{"formula": "tetragonal Cr₅B₃(101)/hexagonal TaSi₂(0001) interface", "xc": "r²SCAN+rVV10", "work of separation [J/m2]": 4.91, "shortest nearest-neighbour distance across the interface [Å]": 2.08, "ΔΦ (Cr₅B₃ relative to TaSi₂) [eV]": 0.27}
{"formula": "orthorhombic FeVZr", "sg": "Imma", "xc": "DFT-r2SCAN", "μ_0M_s [T]": 0.11, "degree of spin polarisation at the Fermi energy [%]": 22}